Experiment gives the interface of GaSb with InAs a conduction band offset of 0.88 eV (in size) and a valence band offset of 0.51 eV (GaSb's edge is the higher, (001) face). We ran HSE06 with spin–orbit coupling on the InAs/GaSb heterojunction on InP0.6875Sb0.3125(001) and found that its barrier height for electrons going from the first layer to the second layer is 0.898 eV, its barrier height for holes going from the first layer to the second layer is -0.588 eV, its theoretical energy gap of the first layer is 0.300 eV and its theoretical energy gap of the second layer is 0.610 eV.
We ran r2SCAN+rVV10 on K2Zn2MnTe4 (space group C2/m) and found that its effective mass of electrons along the crystallographic b axis is 0.18 m0, its effective mass of electrons at an angle of 30° to [101] is 0.90 m0 and its effective mass of electrons at an angle of 8° to [10−1] is 2.4 m0.
We ran DFT-r2SCAN on a (001) slab of ScCuGa2 (space group Cmcm) (9.5-Å-thick slab) and found that its mean NN distance is 2.560 angstrom, its slab thickness between the outermost nuclei is 8.719 angstrom and its shortest interatomic distance d_min is 2.455 angstrom.
We ran TM on a neutral Y-on-Mg antisite in MgLa2YO (space group P4/mmm) (40 atoms per supercell, pure elements as reference) (remark: doubtful: it includes the strain energy of another functional's geometry) and found that its defect formation enthalpy ΔHf is 0.41 eV.
We ran DFT-r2SCAN on SrBi2Ta2O9 (space group I4/mmm) and found that its relative change in cell parameter a (%) for a relative volume change of 1% is 0.17 and its Δc/c (%) per 1% ΔV/V is 0.65.
We ran r2SCAN+U on SrBiCoSbO6 (space group P-1) and found that its ΔEf is -1.90 eV per atom.
We ran r2SCAN with spin–orbit coupling on C6H5AsN2S2 (space group P-1) and found that its r²SCAN energy gap with spin-orbit interaction is 1.51 eV.
When V4Ni (space group C2/m) (-1.5% biaxial strain in the (001) plane) is calculated with MEAM (force field), the average volume per atom is 12.8 Å³ per atom.
We ran r2SCAN+rVV10 on R-3m Ba2NF(0001) on Fm-3m SrTe(100) and found that its work of separation per unit area is 0.895 J m⁻², its smallest cross-interface atomic separation is 2.31 angstrom and its interfacial dipole energy is -0.0227 eV.
When Cu2Au3Al2 (space group C2/m) is calculated with DFT-r2SCAN, the Cu 3d electron count per atom (filled states) is 9.8, the mean energy of the filled copper 3d states measured from the Fermi level is -3.35 eV, the Au 5d electron count per atom (filled states) is 9.7, the mean energy of the filled gold 5d states measured from the Fermi level is -5.25 eV, the Al 3p electron count per atom (filled states) is 2.6 and the mean energy of the filled aluminum 3p states measured from the Fermi level is -4.48 eV.
We ran PBEsol+DMFT at 600 K with a fixed double counting on Fe8BeB15 (space group P1) (double counting: fixed, bands: pbesol, kelvin: 600) and found that its smaller of the magnetic-ion shares of the valence and conduction band edge states in DMFT, taken as 0 when no gap exists or a wide band sets it is 0.00 %.
When Ge5C (space group P-6m2) is calculated with DFT-HSE06, the average volume per atom is 19.1 Å³ per atom.
When AgF3 (space group Pnma) is calculated with DFT-r2SCAN, the mean Ag on-site force constant is 373 N/m and the mean F on-site force constant is 94 N/m.
We ran DFT-HSE06 on InRuF6 (space group R-3) and found that its largest sphere-integrated Ru moment magnitude is 0.67 μ_B.
When Pd2SnP (space group Pnma) is calculated with DFT-r2SCAN, the theoretical band gap with SOC is 0.00 eV.
When CuZnS2 (space group R3m) is calculated with DFT-r2SCAN, the DOS at EF is 0.46 per eV per atom.